DFT results

Task: estimate the DFT-r2SCAN result for Ba₂Ag₄SbAs₃ (P4̄m2).
Answer: unscreened free-electron (Drude) plasma energy 3.93 eV, minimum Drude plasma frequency over polarization directions 1.36 eV, first (lowest) plasmon energy 1.80 eV, width of the transparency window above the plasmon 0.00 eV, solar absorptance of an opaque sample 52 % and T_lum (film thickness 10 nm) 39 %

Task: estimate the DFT-r2SCAN result for MgPd₆As₄ (P6̄m2).
Answer: unscreened free-electron (Drude) plasma energy 3.39 eV, minimum Drude plasma frequency over polarization directions 2.89 eV, first (lowest) plasmon energy 16.50 eV, localized surface plasmon resonance quality factor −ε_1/ε_2 at 633 nm 0.30, solar absorptance of an opaque sample 41 % and T_lum (film thickness 10 nm) 32 %

Task: estimate the r2SCAN+rVV10 result for La₆As₃TeSe₂ (C2/m).
Answer: unscreened free-electron (Drude) plasma energy 3.75 eV, minimum Drude plasma frequency over polarization directions 3.60 eV, first (lowest) plasmon energy 1.43 eV, width of the transparency window above the plasmon 0.48 eV, solar absorptance of an opaque sample 60 % and T_lum (film thickness 10 nm) 64 %

Q: What does DFT-r2SCAN give for Y₃Mg₃AuZn₂ (P6̄2m)?
A: The unscreened free-electron (Drude) plasma energy is 3.56 eV, the minimum Drude plasma frequency over polarization directions is 2.71 eV, the first (lowest) plasmon energy is 3.73 eV, the width of the transparency window above the plasmon is 0.00 eV, the localized surface plasmon resonance quality factor −ε_1/ε_2 at 633 nm is 0.52 and the solar absorptance of an opaque sample is 36 %.

Task: estimate the r2SCAN+rVV10 result for In₂TiTa₂Se₆ (C2/m).
Answer: unscreened free-electron (Drude) plasma energy 2.11 eV, minimum Drude plasma frequency over polarization directions 1.28 eV, first (lowest) plasmon energy 18.57 eV, solar absorptance of an opaque sample 60 %, T_lum (film thickness 10 nm) 46 % and hyperbolic window width 0.07 eV

Q: What does DFT-r2SCAN give for La4Ag3Sn (I4/mmm)?
A: The unscreened free-electron (Drude) plasma energy is 2.69 eV, the minimum Drude plasma frequency over polarization directions is 2.64 eV, the first (lowest) plasmon energy is 11.14 eV, the localized surface plasmon resonance quality factor −ε_1/ε_2 at 633 nm is 0.36, the solar absorptance of an opaque sample is 44 % and the T_lum (film thickness 10 nm) is 36 %.

Q: What does r2SCAN+rVV10 give for PdI₂Br (Pmmn)?
A: The unscreened free-electron (Drude) plasma energy is 3.28 eV, the minimum Drude plasma frequency over polarization directions is 1.41 eV, the first (lowest) plasmon energy is 3.48 eV, the width of the transparency window above the plasmon is 1.18 eV, the localized surface plasmon resonance quality factor −ε_1/ε_2 at 633 nm is 0.55 and the solar absorptance of an opaque sample is 47 %.

Q: What does DFT-r2SCAN give for Cu₅Sn₂S₇ (C2)?
A: The unscreened free-electron (Drude) plasma energy is 2.05 eV, the minimum Drude plasma frequency over polarization directions is 1.74 eV, the first (lowest) plasmon energy is 18.42 eV, the solar absorptance of an opaque sample is 73 %, the T_lum (film thickness 10 nm) is 60 % and the hyperbolic window width is 0.00 eV.

Task: estimate the DFT-r2SCAN result for BaCuAuP (P4/nmm).
Answer: unscreened free-electron (Drude) plasma energy 4.18 eV, minimum Drude plasma frequency over polarization directions 0.88 eV, first (lowest) plasmon energy 10.77 eV, solar absorptance of an opaque sample 52 %, T_lum (film thickness 10 nm) 51 % and hyperbolic window width 0.72 eV

Q: What does DFT-r2SCAN give for HfTi₂C₃ (P3̄m1)?
A: The unscreened free-electron (Drude) plasma energy is 3.78 eV, the first (lowest) plasmon energy is 11.06 eV, the solar absorptance of an opaque sample is 50 %, the T_lum (film thickness 10 nm) is 29 %, the hyperbolic window width is 0.00 eV and the interband ε_2 averaged over 800–2500 nm is 26.

Task: estimate the DFT-r2SCAN result for Y₂Si (Cmcm).
Answer: unscreened free-electron (Drude) plasma energy 1.75 eV, minimum Drude plasma frequency over polarization directions 1.48 eV, first (lowest) plasmon energy 13.97 eV, solar absorptance of an opaque sample 49 %, T_lum (film thickness 10 nm) 23 % and hyperbolic window width 0.00 eV

Q: What does DFT-r2SCAN give for RhPd4Cu5 (P4/mmm)?
A: The unscreened free-electron (Drude) plasma energy is 5.28 eV, the minimum Drude plasma frequency over polarization directions is 5.12 eV, the localized surface plasmon resonance quality factor −ε_1/ε_2 at 633 nm is 0.39, the solar absorptance of an opaque sample is 34 %, the T_lum (film thickness 10 nm) is 24 % and the hyperbolic window width is 0.00 eV.

Q: What does DFT-r2SCAN give for Sc₅Co₄Pt (P4/mmm)?
A: The unscreened free-electron (Drude) plasma energy is 4.53 eV, the minimum Drude plasma frequency over polarization directions is 4.24 eV, the first (lowest) plasmon energy is 13.25 eV, the solar absorptance of an opaque sample is 48 %, the T_lum (film thickness 10 nm) is 28 % and the hyperbolic window width is 0.00 eV.

Task: estimate the DFT-r2SCAN result for Ti₂CuAu (P4mm).
Answer: unscreened free-electron (Drude) plasma energy 3.95 eV, minimum Drude plasma frequency over polarization directions 3.12 eV, first (lowest) plasmon energy 13.73 eV, solar absorptance of an opaque sample 44 %, T_lum (film thickness 10 nm) 17 % and hyperbolic window width 0.00 eV

Task: estimate the DFT-r2SCAN result for Sr₂Zn₄In₃Al (P4̄m2).
Answer: unscreened free-electron (Drude) plasma energy 5.74 eV, minimum Drude plasma frequency over polarization directions 5.54 eV, first (lowest) plasmon energy 11.39 eV, localized surface plasmon resonance quality factor −ε_1/ε_2 at 633 nm 0.15, solar absorptance of an opaque sample 37 % and T_lum (film thickness 10 nm) 24 %

Q: What does DFT-r2SCAN give for RhPdCuSb (F4̄3m)?
A: The unscreened free-electron (Drude) plasma energy is 6.39 eV, the first (lowest) plasmon energy is 18.02 eV, the localized surface plasmon resonance quality factor −ε_1/ε_2 at 633 nm is 0.24, the solar absorptance of an opaque sample is 40 %, the T_lum (film thickness 10 nm) is 41 % and the interband ε_2 averaged over 800–2500 nm is 10.

Task: estimate the DFT-r2SCAN result for Sc2RhGa3 (P63/mmc).
Answer: unscreened free-electron (Drude) plasma energy 2.00 eV, minimum Drude plasma frequency over polarization directions 1.55 eV, first (lowest) plasmon energy 16.23 eV, solar absorptance of an opaque sample 46 %, T_lum (film thickness 10 nm) 23 % and hyperbolic window width 0.00 eV

Task: estimate the DFT-r2SCAN result for Ta₄CoAs (P4/mcc).
Answer: unscreened free-electron (Drude) plasma energy 2.09 eV, minimum Drude plasma frequency over polarization directions 1.92 eV, first (lowest) plasmon energy 21.25 eV, solar absorptance of an opaque sample 43 %, T_lum (film thickness 10 nm) 16 % and hyperbolic window width 0.00 eV

Q: What does r2SCAN+rVV10 give for La2InBi (Cmcm)?
A: The unscreened free-electron (Drude) plasma energy is 1.80 eV, the minimum Drude plasma frequency over polarization directions is 0.79 eV, the first (lowest) plasmon energy is 11.41 eV, the solar absorptance of an opaque sample is 57 %, the T_lum (film thickness 10 nm) is 32 % and the hyperbolic window width is 0.00 eV.

Q: What does DFT-r2SCAN give for Cu₂GeS₃ (P31m)?
A: The unscreened free-electron (Drude) plasma energy is 1.19 eV, the minimum Drude plasma frequency over polarization directions is 1.01 eV, the first (lowest) plasmon energy is 19.27 eV, the solar absorptance of an opaque sample is 70 %, the T_lum (film thickness 10 nm) is 47 % and the hyperbolic window width is 0.00 eV.

Q: What does DFT-r2SCAN give for Ta₂Nb₆W (P1̄)?
A: The unscreened free-electron (Drude) plasma energy is 6.88 eV, the minimum Drude plasma frequency over polarization directions is 6.65 eV, the first (lowest) plasmon energy is 10.36 eV, the localized surface plasmon resonance quality factor −ε_1/ε_2 at 633 nm is 0.09, the solar absorptance of an opaque sample is 31 % and the T_lum (film thickness 10 nm) is 23 %.

Q: What does DFT-r2SCAN give for SrAu₂GaSn (P4/nmm)?
A: The unscreened free-electron (Drude) plasma energy is 5.26 eV, the minimum Drude plasma frequency over polarization directions is 2.90 eV, the first (lowest) plasmon energy is 12.13 eV, the localized surface plasmon resonance quality factor −ε_1/ε_2 at 633 nm is 0.65, the solar absorptance of an opaque sample is 33 % and the T_lum (film thickness 10 nm) is 30 %.

Task: estimate the DFT-r2SCAN result for Mg₄In₁₅Sn (P4/mmm).
Answer: unscreened free-electron (Drude) plasma energy 7.08 eV, minimum Drude plasma frequency over polarization directions 6.56 eV, first (lowest) plasmon energy 11.37 eV, localized surface plasmon resonance quality factor −ε_1/ε_2 at 633 nm 2.9, solar absorptance of an opaque sample 10 % and T_lum (film thickness 10 nm) 14 %

Task: estimate the DFT-r2SCAN result for TiNi₂Ga₂ (Pmmn).
Answer: unscreened free-electron (Drude) plasma energy 3.69 eV, minimum Drude plasma frequency over polarization directions 1.72 eV, first (lowest) plasmon energy 15.54 eV, solar absorptance of an opaque sample 45 %, T_lum (film thickness 10 nm) 23 % and hyperbolic window width 0.00 eV